Computed values

r2SCAN run on Au3 Bi1 Ca1 Hg1 (R3m, no. 160) finished: volume of the unit cell (hexagonal axes, 18 atoms) = 397.6 Å³
PBE run on Be1 Hf1 O3 (R-3c, no. 167) finished: unit cell volume (hexagonal axes, 30 atoms) = 320.7 Å³
r2SCAN+rVV10 run on TiNi2 (Fd-3m) finished: unit-cell volume (Z = 8) = 291.0 Å³
r2SCAN+rVV10 run on ordered Hf0.25Ti0.75Si (Pmc2_1, no. 26) finished: unit cell volume (16 atoms) = 244.1 Å³
r2SCAN run on Mn1 Na2 Se6 V2 (C2/m, no. 12) finished: unit-cell volume (22 atoms) = 489.9 Å³
PET-OMat-S (machine-learned potential) run on rocksalt TiC finished: unit cell volume = 81.60 Å³, number of formula units Z = 4
MACE-MPA-0 (machine-learned potential) run on ilmenite-type MnGeO3 (R-3) finished: conventional cell volume (hexagonal axes, Z = 6) = 332.3 Å³, volume per atom = 11.08 Å³
r2SCAN run on L10 TiGa (P4/mmm, no. 123) finished: conventional cell volume = 30.86 Å³, number of formula units Z = 1
PBE+U run on Ba1 O6 Sr1 Zr2 (Amm2, no. 38) finished: unit cell volume = 295.3 Å³, number of formula units Z = 2, volume per atom = 14.77 Å³
r2SCAN run on Hg1 Pb3 Se5 Sn1 (R3m, no. 160) finished: volume of the conventional unit cell (hexagonal axes) = 834.1 Å³, number of formula units Z = 3, volume per atom = 27.80 Å³
PBE run on PrSF (P4/nmm) finished: volume of the conventional unit cell (6 atoms) = 112.3 Å³
r2SCAN run on Sr2Pd4CuSb3 (P-4m2) finished: unit cell volume (10 atoms) = 221.2 Å³
r2SCAN run on Bi6 Ca1 Pd6 (Immm, no. 71) finished: unit-cell volume = 571.5 Å³, number of atoms in the cell = 26
LDA run on Fe1 Li1 S2 (P-3m1, no. 164) finished: unit-cell volume = 53.10 Å³, number of atoms in the cell = 4
SCAN+rVV10 run on Al1 Mn1 (Pm-3m, no. 221) finished: unit cell volume = 27.46 Å³, number of atoms in the cell = 2, volume per atom = 13.73 Å³
HSE06 run on C1 S2 Sc4 Se1 (P-1, no. 2) finished: volume of the unit cell = 271.6 Å³, number of atoms in the cell = 16
r2SCAN run on Cu1 P1 Se1 (Cc, no. 9) finished: volume of the conventional unit cell (Z = 8) = 461.0 Å³
r2SCAN run on ordered Ge1.5Si0.5C (Cm, no. 8) finished: unit cell volume = 177.1 Å³, number of atoms in the cell = 12
r2SCAN run on B1 H4 Pd5 (I4, no. 79) finished: unit-cell volume = 186.8 Å³, number of atoms in the cell = 20
PBE run on TiO2 (Pnma) finished: cell volume V = 203.5 Å³, number of formula units Z = 4, volume per atom = 16.96 Å³
PBEsol run on Ir2 Ni1 Pt1 (P3m1, no. 156) finished: cell volume (4 atoms) = 54.33 Å³
r2SCAN run on rocksalt ScSe finished: conventional cell volume (8 atoms) = 162.8 Å³
TM run on C4 Si1 Ta1 Ti2 (P3m1, no. 156) finished: unit cell volume (8 atoms) = 100.6 Å³
PBEsol run on Ac1 Li3 P2 (P-3m1, no. 164) finished: volume of the conventional unit cell (Z = 1) = 110.7 Å³
PBEsol run on InBSF4 (F-43m) finished: conventional cell volume = 353.3 Å³, number of atoms in the cell = 28, volume per atom = 12.62 Å³
rev-vdW-DF2 run on Al3 Ti2 W1 (Cmmm, no. 65) finished: unit cell volume (Z = 2) = 188.3 Å³
PBEsol run on Cr1 F6 V1 (R-3, no. 148) finished: unit cell volume (hexagonal axes) = 285.6 Å³, number of formula units Z = 3
r2SCAN run on Ga2 Mg1 O6 Ti1 (Pna2_1, no. 33) finished: volume of the unit cell (40 atoms) = 414.0 Å³, volume per atom = 10.35 Å³
PBEsol run on Mn3 Nb2 Pd1 (P6_3/mmc, no. 194) finished: unit cell volume = 160.8 Å³, number of atoms in the cell = 12
r2SCAN run on Na2MoO4 (Fddd) finished: cell volume V = 835.5 Å³, number of formula units Z = 8, volume per atom = 14.92 Å³
r2SCAN run on N2 Nb1 Ti1 (Pmm2, no. 25) finished: unit-cell volume (4 atoms) = 41.28 Å³
r2SCAN run on Al4 O7 Sr1 (C2/c, no. 15) finished: cell volume = 628.4 Å³, number of formula units Z = 4